Simulation summary

Task: estimate the r2SCAN+rVV10 result for Pm-3m Sr3BiN(110) on P-3m1 Ba3MgNb2O9(11-20).
Answer: work of separation 0.74 J/m^2 and minimum distance across the interface d_min 2.48 Å

Task: estimate the r2SCAN result for IrNi3Ca2 (R-3m).
Answer: elastic shear modulus 55.9 GPa, elastic modulus 145 GPa, Poisson coefficient 0.30, density 7.93 g/cm3, bulk modulus under hydrostatic loading 121 GPa and universal elastic anisotropy index 0.19

Q: What does PET-MAD-S 1.6 (machine-learned potential) give for RuNbC (P3m1) (remark: without LO-TO splitting)?
A: The maximum zone-center phonon frequency (no LO-TO splitting) is 615 cm^-1.

Task: estimate the r2SCAN result for CuInS2 (R3m).
Answer: resistivity–mean free path product along the worst axis 525 ×10⁻¹⁶ Ω m²

Task: estimate the PBEsol result for Lu2Sn2O7 (C2/m).
Answer: polycrystalline transverse sound velocity 2.318 km s⁻¹ and θD from the mean sound velocity 312.0 K

Q: What does HSE06 give for ordered K0.25Na0.75Br (Cmmm)?
A: The theoretical minimum direct band gap is 5.40 eV, the theoretical band gap including spin-orbit coupling is 5.22 eV and the theoretical direct band gap with SOC is 5.22 eV.

Q: What does HSE06 give for Ba2MnTiS6 (R-3m)?
A: The theoretical VBM–CBM gap is 0.27 eV.

Q: What does r2SCAN give for FeLiF4 (Cmmm) (+1.6% uniaxial strain along [100], other dimensions held)?
A: The magnetic moment is 0.00 Bohr magnetons per atom.

Task: estimate the r2SCAN with HSE06 band edges result for a selenium self-interstitial (Se(i)) in Ga2SiSe (I-42d) (in the growth that favours it most) (remark: further charges may be stable).
Answer: formation energy at the VBM for charge state 0 2.92 eV, formation energy at the VBM for charge state -1 4.57 eV and formation energy at the VBM for charge state -2 5.95 eV

Task: estimate the r2SCAN result for Y4Ag3In (R-3m).
Answer: Vzz at the In nucleus -2.26 ×10²¹ V/m², ηQ(In) 0.00, In NQCC (absolute value) 42.2 MHz and highest In NQR frequency 7.04 MHz

Task: estimate the r2SCAN+rVV10 with HSE06 band edges result for F-43m SiGe(110) on Fm-3m Rb2S(110).
Answer: band offset VBM(SiGe) − VBM(Rb2S) 2.62 eV and band offset CBM(SiGe) − CBM(Rb2S) 0.66 eV

Task: estimate the r2SCAN result for Mo2Pd6Pt (C2/m).
Answer: plasma energy ħω_p 3.30 eV, root-mean-square Fermi velocity 2.63 ×10⁵ m/s, electrical resistivity times electron MFP 13.3 ×10⁻¹⁶ Ω m², ωp,min 2.75 eV, ωp,max 3.94 eV and ρλ along the most favorable axis 9.78 ×10⁻¹⁶ Ω m²

Task: estimate the r2SCAN result for ordered SnPbS0.5SeTe0.5 (Pmm2).
Answer: formation energy -0.48 eV atom⁻¹

Task: estimate the r2SCAN with spin–orbit coupling result for CrLaB4 (Pbam).
Answer: magnetocrystalline anisotropy energy 0.0040 meV per magnetic atom

Q: What does r2SCAN give for Mg2BiSbO6 (R3)?
A: The largest component of the Pockels tensor is 2.54 pm/V, the maximum electro-optic figure of merit n³r is 23.7 pm/V and the maximum electro-optic figure of merit n³r/ε (ε along the field) is 1.43 pm/V.

Q: What does r2SCAN with HSE06 band edges give for silicon incorporated on the boron sublattice (Si(B)) in MgSnB2O6 (R-3)?
A: The no. of unpaired electrons for defect charge +1 is 0.00, the no. of unpaired electrons for defect charge 0 is 1 and the no. of unpaired electrons for defect charge -1 is 0.00.